MoRu₃ [Pmmn] by DFT-HSE06 (remark: doubtful: it includes the strain energy of another functional's geometry) → energy relative to the P63/mmc structure 14.81 meV/atom